First-principles data

According to r²SCAN, PbSn2GeS4 (Cm) has a net magnetic moment μ of 0.00 μB/atom. At the HSE06+D3 level, BiCdO2Cl (P21/m) shows a net magnetic moment μ of 0.00 μB/atom. At the r²SCAN+rVV10 level, Cs9Sb2I3 (P-3m1) shows a net magnetic moment μ of 0.00 μB/atom. At the r²SCAN level, tetragonal CsAgCl2 shows a net magnetic moment μ of 0.00 μB/atom.